DFT results

r²SCAN gives Ca6RhAg2 (space group P-62m) a unscreened plasma energy of free electrons of 2.71 eV, a least unscreened plasma energy over polarisations of 2.66 eV, a lowest plasmon of 9.54 eV, a plasmonic quality −ε1/ε2 at 633 nm of 0.75, a sunlight absorbed by an opaque piece of 35 % and a daylight through a 10 nm film of 43 %.

r²SCAN predicts that Sr$_2$Rh$_5$B$_2$ (space group R$\bar{3}$m) has a unscreened plasma energy of free electrons of 3.60 eV, a least unscreened plasma energy over polarisations of 3.19 eV, a lowest plasmon of 9.92 eV, a plasmonic quality −ε1/ε2 at 633 nm of 0.28, a sunlight absorbed by an opaque piece of 40 % and a daylight through a 10 nm film of 35 %.

r²SCAN gives SrScHfPt2 (space group I-4m2) a unscreened plasma energy of free electrons of 2.90 eV, a least unscreened plasma energy over polarisations of 2.83 eV, a lowest plasmon of 12.19 eV, a sunlight absorbed by an opaque piece of 51 %, a daylight through a 10 nm film of 32 % and a width of hyperbolic range of 0.00 eV.

r2SCAN+rVV10 gives HgSn$_3$SbAs (space group P2$_1$/m) a unscreened plasma energy of free electrons of 6.24 eV, a least unscreened plasma energy over polarisations of 5.08 eV, a lowest plasmon of 13.95 eV, a plasmonic quality −ε1/ε2 at 633 nm of 1.2, a sunlight absorbed by an opaque piece of 17 % and a daylight through a 10 nm film of 14 %.